Computed values

1. tin ditelluride (space group P-3m1, #164): HSE06 electronic density of states near the Fermi level (within about 0.2 eV) 0.455 states/eV per atom, average Fermi velocity 9.698 10⁵ m/s
2. Zn2PtHf (space group Fm-3m, #225): HISS electronic density of states near the Fermi level (within about 0.2 eV) 0.246 states/eV per atom, average Fermi velocity 5.493 10⁵ m/s
3. CuIrCa (space group Imma, #74), keeping the CaIrPd lattice: vdW-DF-cx electronic density of states near the Fermi level (within about 0.2 eV) 0.738 states/eV per atom
4. Zn7P (space group Fm-3m, #225): MS2 electronic density of states near the Fermi level (within about 0.2 eV) 0.301 states/eV per atom
5. TaPt2S3Se3 (space group P3m1): vdW-DF3-opt1 electronic density of states near the Fermi level (within about 0.2 eV) 0.262 states/eV per atom
6. Cu3Mo4 (space group Fmmm, #69): LDA electronic density of states near the Fermi level (within about 0.2 eV) 0.632 states/eV per atom
7. Ir2Co3 (space group I4/mmm), (110) surface, 7.5 Å film: PBEsol electronic density of states near the Fermi level (within about 0.2 eV) 1.450 states/eV per atom, spin polarisation near the Fermi level -22.55 %, highest spin moment of any atom 1.817 μ_B
8. Pd2Si (space group P-62m), +2% biaxial strain in the (10-10) plane: HISS electronic density of states near the Fermi level (within about 0.2 eV) 0.158 states/eV per atom, E_strain 5.354 meV per atom, average in-plane normal stress (+ tensile, − compressive) 2.901 GPa
9. FePt6Ag (space group P4/mmm): rMS-RPBEl electronic density of states near the Fermi level (within about 0.2 eV) 0.796 states/eV per atom, spin polarisation near the Fermi level -3.56 %, highest spin moment of any atom 3.432 μ_B
10. Mo2Sn2CGe3 (space group Pmm2, #25): r²SCAN (remark: doubtful: it relaxed to a cell whose proportions differ from the given one's by over 8%) electronic density of states near the Fermi level (within about 0.2 eV) 0.569 states/eV per atom
11. Cu2Pt3Mo (space group P4/mmm, #123): optB88-vdW electronic density of states near the Fermi level (within about 0.2 eV) 0.616 states/eV per atom
12. CuRhTi (space group C2/c, #15), biaxially strained by +1.5% in the (010) plane: r2SCAN+D3(BJ)-ATM electronic density of states near the Fermi level (within about 0.2 eV) 0.464 states/eV per atom, E_strain 6.711 meV per atom, average in-plane normal stress (+ tensile, − compressive) 5.041 GPa
13. RuUSb2 (space group P4/nmm, #129): HISS electronic density of states near the Fermi level (within about 0.2 eV) 0.342 states/eV per atom, spin polarisation near the Fermi level -0.76 %, highest spin moment of any atom 1.925 μ_B
14. Cu2AgI4 (space group P-42m, #111), biaxially strained by +1% in the (110) plane: vdW-DF3-opt2 electronic density of states near the Fermi level (within about 0.2 eV) 0.783 states/eV per atom
15. Zr3Co2Cu3 (space group P-62m), -1.5% uniaxial strain along [0001]: PBEsol electronic density of states near the Fermi level (within about 0.2 eV) 0.906 states/eV per atom, E_strain 0.509 meV per atom, uniaxial stress (tension positive) -1.001 GPa
16. MgTaIr2 (space group P4/mmm): LDA electronic density of states near the Fermi level (within about 0.2 eV) 0.581 states/eV per atom, average Fermi velocity 5.646 10⁵ m/s
17. AlMg3Ba2 (space group R-3m, #166): PBEsol electronic density of states near the Fermi level (within about 0.2 eV) 0.836 states/eV per atom, Hill-averaged shear modulus GH 16.55 GPa, E_Hill 41.39 GPa, second-order elastic constant C11 50.13 GPa, second-order elastic constant C12 18.34 GPa, second-order elastic constant C13 15.78 GPa
18. Ru3P2 (space group P-3m1, #164): PBEsol electronic density of states near the Fermi level (within about 0.2 eV) 0.536 states/eV per atom, Hill-averaged shear modulus GH 97.85 GPa, E_Hill 259.5 GPa, second-order elastic constant C11 397.9 GPa, second-order elastic constant C12 225.7 GPa, second-order elastic constant C13 183.1 GPa
19. HfTiZr2N4 (space group P3m1, #156): HSE06 electronic density of states near the Fermi level (within about 0.2 eV) 0.246 states/eV per atom
20. CrBaS2 (space group P4/nmm, #129): LDA electronic density of states near the Fermi level (within about 0.2 eV) 0.327 states/eV per atom, spin polarisation near the Fermi level -4.20 %, highest spin moment of any atom 2.861 μ_B
21. Au2CuZrTe4 (space group I-42m): PBEsol electronic density of states near the Fermi level (within about 0.2 eV) 0.798 states/eV per atom
22. Ni3NbTa (space group P4mm, #99): OFR2 electronic density of states near the Fermi level (within about 0.2 eV) 0.559 states/eV per atom
23. A-type dysprosium oxide, keeping the Pm2O3 lattice: PBEsol electronic density of states near the Fermi level (within about 0.2 eV) 2.576 states/eV per atom, spin polarisation near the Fermi level -100 %, highest spin moment of any atom 4.819 μ_B
24. WV (space group Cmmm, #65), keeping the TaW lattice: HSE06 electronic density of states near the Fermi level (within about 0.2 eV) 0.842 states/eV per atom, average Fermi velocity 5.020 10⁵ m/s
25. α-ThSi2-type LaSi2 (space group I41/amd): rev-vdW-DF2 electronic density of states near the Fermi level (within about 0.2 eV) 0.450 states/eV per atom
26. AlRh3 (space group P63/mmc, #194), keeping the Rh3In lattice: r2SCAN+SOC electronic density of states near the Fermi level (within about 0.2 eV) 0.794 states/eV per atom
27. Pt2Co5Mn (space group I4/mmm, #139): AM05 electronic density of states near the Fermi level (within about 0.2 eV) 1.260 states/eV per atom, spin polarisation near the Fermi level -47.35 %, highest spin moment of any atom 3.116 μ_B
28. SnGe5Pb2 (space group R3m, #160): PBEsol electronic density of states near the Fermi level (within about 0.2 eV) 0.299 states/eV per atom, second-order elastic constant C11 43.10 GPa, second-order elastic constant C12 27.58 GPa, second-order elastic constant C13 13.14 GPa, second-order elastic constant C33 57.56 GPa, second-order elastic constant C44 -13.22 GPa
29. CoFeVTi (space group F-43m, #216): WC electronic density of states near the Fermi level (within about 0.2 eV) 0.963 states/eV per atom, average Fermi velocity 2.288 10⁵ m/s, spin polarisation near the Fermi level 62.27 %, highest spin moment of any atom 1.088 μ_B
30. antiperovskite Y3SnC: PBEsol electronic density of states near the Fermi level (within about 0.2 eV) 0.425 states/eV per atom, ħω_p (directional average) 3.109 eV, ρ0λ averaged over transport directions 22.87 10⁻¹⁶ Ω m²
31. Co3Si (space group P63/mmc, #194), [0001] axis strained uniaxially by +2%: AM05 electronic density of states near the Fermi level (within about 0.2 eV) 1.174 states/eV per atom
32. Pd3Sb4 (space group C2/m, #12), at 7.5 GPa: PBEsol electronic density of states near the Fermi level (within about 0.2 eV) 0.410 states/eV per atom